Computed values

crystal; symmetry; theory; remark; formation energy [eV/atom]
orthorhombic AlTlPAs; Pmm2, orthorhombic; MS1; -; -0.2
monoclinic AgSi2Bi2As; Cc, monoclinic; OFR2; doubtful: it includes the strain energy of another functional's geometry; 0.3
cubic Hf4AgTe8; F-43m, cubic; r2SCAN+rVV10; -; -0.8
tetragonal ordered Mg0.5Zn0.5Y; P4/mmm, tetragonal; MACE-MPA-0 (machine-learned potential); -; -0.2